HSE06 run on Si5C2N4 (P31m, No. 157) finished: net moment = 0.00 μB per formula unit
r²SCAN+U run on Ba2BiCuO6 (Fm-3m) finished: net moment = 0.00 μB per formula unit
SCAN run on FePt (iron platinum) (Pm-3m, No. 221) (remark: not the ground state) finished: net moment = 3.62 μB per formula unit
r²SCAN+U run on Ba3Mo2O6 (I4/mmm, No. 139) finished: net moment = 0.00 μB per formula unit